Calculated properties

- SbSBr (Pnma): HSE06 high-frequency relative permittivity 7.25, index of refraction (n) 2.69, birefringence 0.707, below-bandgap Fresnel reflectance 0.210, electronic part of the polarisability (α_el) 13.0 Å³ per formula unit